When n-type carriers in AlGeSe in R-3m, #166 is calculated with r2SCAN with spin–orbit coupling (remark: The undoped crystal's own electrons and holes change the coefficient by 10 μV/K or more up to 10¹⁸ per cm³ at 900 K, and the second set's often at heavier doping and lower temperature too. Those values hang on the gap, and on giving electrons and holes the same relaxation time. r2SCAN usually makes a gap too narrow. HSE06 gives these bands a gap of 1.27 eV), the thermopower S with 1e+18 carriers/cm³ at 600 K is -640 μV K⁻¹, the thermopower S with 1e+19 carriers/cm³ at 600 K is -442 μV K⁻¹, the thermopower S with 1e+20 carriers/cm³ at 600 K is -247 μV K⁻¹ and the thermopower S with 1e+21 carriers/cm³ at 600 K is -90 μV K⁻¹.
We ran HSE06 with spin–orbit coupling on hole-type charge carriers in HgCu2SiS4 in I-42m, #121 and found that its thermopower S with 1e+18 carriers/cm³ at 600 K is 725 μV K⁻¹, its thermopower S with 1e+19 carriers/cm³ at 600 K is 527 μV K⁻¹, its thermopower S with 1e+20 carriers/cm³ at 600 K is 332 μV K⁻¹ and its thermopower S with 1e+21 carriers/cm³ at 600 K is 159 μV K⁻¹.
When n-type carriers in PbBrCl in Pnma, #62 is calculated with HSE06 with spin–orbit coupling, the thermopower S with 1e+18 carriers/cm³ at 600 K is -743 μV K⁻¹, the thermopower S with 1e+19 carriers/cm³ at 600 K is -545 μV K⁻¹, the thermopower S with 1e+20 carriers/cm³ at 600 K is -347 μV K⁻¹ and the thermopower S with 1e+21 carriers/cm³ at 600 K is -157 μV K⁻¹.
When n-type carriers in ordered SnSe0.5S1.5 in Cm, #8 is calculated with r2SCAN with spin–orbit coupling, the thermopower S with 1e+18 carriers/cm³ at 600 K is -638 μV K⁻¹, the thermopower S with 1e+19 carriers/cm³ at 600 K is -440 μV K⁻¹, the thermopower S with 1e+20 carriers/cm³ at 600 K is -247 μV K⁻¹ and the thermopower S with 1e+21 carriers/cm³ at 600 K is -88 μV K⁻¹.
We ran HSE06 with spin–orbit coupling on hole-type charge carriers in calcium magnesium indium sulfide (CaMgIn4S8) in R3m, #160 and found that its thermopower S with 1e+18 carriers/cm³ at 600 K is 763 μV K⁻¹, its thermopower S with 1e+19 carriers/cm³ at 600 K is 566 μV K⁻¹, its thermopower S with 1e+20 carriers/cm³ at 600 K is 372 μV K⁻¹ and its thermopower S with 1e+21 carriers/cm³ at 600 K is 198 μV K⁻¹.
When n-type carriers in β-Si3N4 in P63/m, #176 is calculated with HSE06 with spin–orbit coupling, the thermopower S with 1e+18 carriers/cm³ at 600 K is -564 μV K⁻¹, the thermopower S with 1e+19 carriers/cm³ at 600 K is -368 μV K⁻¹, the thermopower S with 1e+20 carriers/cm³ at 600 K is -194 μV K⁻¹ and the thermopower S with 1e+21 carriers/cm³ at 600 K is -120 μV K⁻¹.
We ran HSE06 with spin–orbit coupling on holes in ZnSbF7 in Imma and found that its thermopower S with 1e+18 carriers/cm³ at 600 K is 692 μV K⁻¹, its thermopower S with 1e+19 carriers/cm³ at 600 K is 494 μV K⁻¹, its thermopower S with 1e+20 carriers/cm³ at 600 K is 299 μV K⁻¹ and its thermopower S with 1e+21 carriers/cm³ at 600 K is 121 μV K⁻¹.
We ran HSE06 with spin–orbit coupling on hole-type charge carriers in La3SbO7 in Cmcm, #63 and found that its thermopower S with 1e+18 carriers/cm³ at 600 K is 710 μV K⁻¹, its thermopower S with 1e+19 carriers/cm³ at 600 K is 512 μV K⁻¹, its thermopower S with 1e+20 carriers/cm³ at 600 K is 315 μV K⁻¹ and its thermopower S with 1e+21 carriers/cm³ at 600 K is 131 μV K⁻¹.
When electrons in HfZr3S8 in R-3m is calculated with HSE06 with spin–orbit coupling, the thermopower S with 1e+18 carriers/cm³ at 600 K is -634 μV K⁻¹, the thermopower S with 1e+19 carriers/cm³ at 600 K is -437 μV K⁻¹, the thermopower S with 1e+20 carriers/cm³ at 600 K is -246 μV K⁻¹ and the thermopower S with 1e+21 carriers/cm³ at 600 K is -90 μV K⁻¹.
We ran r2SCAN with spin–orbit coupling on n-type carriers in δ-AlO3H3 and found that its thermopower S with 1e+18 carriers/cm³ at 600 K is -475 μV K⁻¹, its thermopower S with 1e+19 carriers/cm³ at 600 K is -280 μV K⁻¹ and its thermopower S with 1e+20 carriers/cm³ at 600 K is -111 μV K⁻¹.
When hole-type charge carriers in ordered CdTe0.8S0.2 in R3m, #160 is calculated with HSE06 with spin–orbit coupling, the thermopower S with 1e+18 carriers/cm³ at 600 K is 457 μV K⁻¹, the thermopower S with 1e+19 carriers/cm³ at 600 K is 263 μV K⁻¹, the thermopower S with 1e+20 carriers/cm³ at 600 K is 114 μV K⁻¹ and the thermopower S with 1e+21 carriers/cm³ at 600 K is 60 μV K⁻¹.
We ran HSE06 with spin–orbit coupling on hole-type charge carriers in Al4CdSb4S in R3m, #160 and found that its thermopower S with 1e+18 carriers/cm³ at 600 K is 446 μV K⁻¹, its thermopower S with 1e+19 carriers/cm³ at 600 K is 252 μV K⁻¹ and its thermopower S with 1e+20 carriers/cm³ at 600 K is 102 μV K⁻¹.